Simulation summary

amorphous Al61Mg23Ca16 oxynitride with 47% N; r2SCAN+rVV10 (remark: a learned potential made the glass); vibrational entropy at 300 K 1.76 k_B per atom; zero-point energy 83.5 meV/atom
melt-quenched amorphous 79SnO2–13SiO2–8ZnO (mol%); r2SCAN+rVV10 (remark: a learned potential made the glass); vibrational entropy at 300 K 2.31 k_B per atom; zero-point energy 73.0 meV/atom
melt-quenched amorphous Ge40S34Se26; r2SCAN+rVV10 (remark: a learned potential made the glass); vibrational entropy at 300 K 4.25 k_B per atom; zero-point energy 34.3 meV/atom
melt-quenched amorphous Hf0.62Si0.38O1.286N0.476; r2SCAN+rVV10 (remark: a learned potential made the glass); vibrational entropy at 300 K 2.12 k_B per atom; zero-point energy 82.5 meV/atom